Computed values

[r2SCAN] Ca2Mg2TaNbN6 in C2, 1 + 1 superlattice: cell volume per atom = 14.0 Å^3/atom